Calculated properties

r²SCAN gives Co4Al3Ga (space group P4/mmm) (under 10 GPa) a volume of 10.8 Å³ per atom.
r²SCAN gives the (10-2) facet of BaPdF5 (space group C2/c) (terminated by 2 F over BaPdF) a surface energy of 0.46 J/m².
PBEsol predicts that SnGe3 (space group R3m) (+1.5% equibiaxial strain in (0001)) has a density of states within about 0.2 eV of the Fermi level of 0.077 states/eV per atom, an energy relative to the unstrained cell of 4.409 meV/atom and a mean in-plane stress, positive in tension of 1.865 GPa.
r2SCAN+rVV10 shifted to the HSE06 gap gives FrKBr2 (space group R-3m) an onset of direct absorption at 1 per μm of 5.21 eV, a calculated onset above band gap of 0.05 eV, an onset of direct absorption at 10 per μm of 6.10 eV, a direct absorption at 589 nm of 0.00 per μm and an efficiency of an ideal solar cell 0.5 μm thick by direct absorption of 0.0 %.
SCAN gives WMoSi2C4 (space group P3m1) (remark: doubtful: it includes the strain energy of another functional's geometry) a formation energy of 0.19 eV per atom.
Meep, on r2SCAN+rVV10 with the gap of HSE06 gives ZnIr2Te4 (space group Fd-3m) a wire-grid extinction ratio at 365 nm of 38.8 dB and a wire-grid transmittance at 365 nm of 62 %.
HSE06 predicts that the (010) facet of BaTi2O5 (space group Pnma) (terminated by BaTi2O5 over BaTi2O5, from the bulk band edges) has a surface ionization energy of 6.58 eV.
r2SCAN+U predicts that CeAl2CmO6 (space group Imm2) has an energy above hull of 2 meV/atom, a density of 8.36 g/cm³ and a net moment of 6 μB per formula unit.
r2SCAN with HSE06 band edges predicts that a Si vacancy in wurtzite-stannite Cu2HgSiSe4 (at the chemical potential limit most favorable to the defect) (remark: further charges may be stable) has a formation energy with Fermi level at valence band top (charge +2) of 1.89 eV, a formation energy with Fermi level at valence band top (charge +1) of 2.41 eV, a formation energy with Fermi level at valence band top (charge 0) of 2.29 eV, a formation energy with Fermi level at valence band top (charge -1) of 3.17 eV, a formation energy with Fermi level at valence band top (charge -3) of 4.61 eV and a formation energy with Fermi level at valence band top (charge -4) of 6.19 eV.
r2SCAN+rVV10 gives forsterite (Mg2SiO4) a formation energy of -3.13 eV per atom. Measurements on it find a formation enthalpy of -2175.7 kJ/mol, or -3.2214 eV/atom (forsterite, 298 K).
r²SCAN predicts that Ba3Ag3Zn8 (space group Immm) has a resistivity times mean free path along worst axis of 30.7 ×10⁻¹⁶ Ω m².
r²SCAN predicts that LaYZn2As2O2 (space group P4mm) (remark: without LO-TO splitting) has a highest zone-center phonon frequency of 465 cm⁻¹.